Calculated properties

ordered Sr0.5Ca0.5ZnF4 (space group I-4) / r2SCAN meta-GGA / highest polar longitudinal frequency: 512 cm-1
C8H23AgN2O5 (space group P-1) / r²SCAN+rVV10 / bulk modulus: 16 GPa